Simulation summary

With HSE06+D3, we obtain for C$_{26}$H$_{34}$N$_{4}$ (space group P-1, #2) (P = 3 GPa) a maximum first-shell H–neighbour separation r$_{max}$ of 1.102 Å and a (V − V$_{0}$)/V$_{0}$ of -13.85 %.
Calculations on C$_{6}$H$_{3}$F$_{3}$ (space group C2/c, #15) (P = 3 GPa) with r²SCAN+D3(BJ) yield a maximum first-shell H–neighbour separation r$_{max}$ of 1.077 Å and a (V − V$_{0}$)/V$_{0}$ of -15.12 %.